- Na3C26(BH4)2 (P3): r2SCAN+rVV10 average volume per atom 10 Å3/atom
- orthorhombic YNi₄Al (Cmmm, orthorhombic): r2SCAN resistivity ρ at 300 K 13 micro-ohm cm
- monoclinic silver metaphosphate (P2₁/c, monoclinic): r2SCAN C46 -1.3 GPa
- triclinic Fe(CO₃)(O₂) (P1, triclinic): r2SCAN+U+rVV10 shifted to the HSE06 gap refractive index for 589 nm light polarised at an angle of 28° to the a-axis 1.86, real part of the refractive index at 589 nm with the electric field 18° off the b axis 1.98, principal index of refraction at λ = 589 nm with vibration direction 16° from c 2.32